Computed values

With DFT (LDA), we obtain for Au2Al intermetallic (space group #15) a DOS within ~0.2 eV of EF of 0.250 states/eV per atom.
Calculations on SrCu2Te2 (space group P-3m1) with r2SCAN+rVV10 yield an electron band mass of 0.41 m_0.
With r2SCAN+rVV10 with HSE06 band edges, we obtain for magnesium-site aluminum (AlMg) in ordered Mg0.5Zn0.5Se (space group #33) an ε(+/0) − Ev of 3.08 eV and an Ec − ε(+/0) of 0.04 eV.
Calculations on BaMgGaGe2 (space group I-4m2) with DFT-r2SCAN yield a Vzz(Ba) of 5.54 ×10²¹ V/m², an EFG asymmetry (Ba) of 0.00, a magnitude of the Ba quadrupole coupling constant of 31.6 MHz, a highest pure quadrupole resonance frequency of barium of 15.8 MHz, a Vzz(Mg) of -0.49 ×10²¹ V/m² and an EFG asymmetry (Mg) of 0.00.
Calculations on anorpiment (As2S3) (space group P-1) with r2SCAN+rVV10 yield a modulus of rigidity of 6.5 GPa, an elastic modulus of 17.3 GPa, a ν of 0.34, a crystallographic density Dx of 3.31 g/cm^3, a B of 16.6 GPa and a universal elastic anisotropy index of 20. Measurements on As2S3 (amorphous) find a shear modulus of 6 GPa, a Poisson's ratio of 0.3 and a bulk modulus of 13 GPa. Measurements on As2S3 (amorphous, glass) find a Young's modulus of 16 GPa. Measurements on As2S3 (orpiment, P21/c) find a density of 3.5 g/cm³ (specific gravity).
Calculations on beryllium-site lithium (LiBe) in Be2Ge2As3P (space group #5) with DD-RSH-CAM yield an ε(0/-) − Ev of 0.04 eV and an Ec − ε(0/-) of 1.30 eV.
With r2SCAN+U shifted to the HSE06 gap, we obtain for BaMoSbO6 (space group #149) a calculated onset energy in excess of the band gap Eg of 0.25 eV, an absorption threshold for vertical transitions at α = 10 μm⁻¹ of 3.40 eV, an α_dir(589 nm) of 0.00 per μm and a η_max of an ideal 0.5 μm thick solar cell (direct transitions only) of 12.8 %.
Calculations on OsPt4 intermetallic (space group #166) with DFT-r2SCAN yield a net magnetic moment μ of 0.00 μB per atom.